DFT results

Crystal, Symmetry, Theory, "Band centre from the valence band top (filled shells, Se 4p) [eV]"
indium molybdenum selenide (InMo₄Se₈), F-43m, r²SCAN, -3.31
Bi2Po2Se, R-3m, r2SCAN+rVV10, -2.65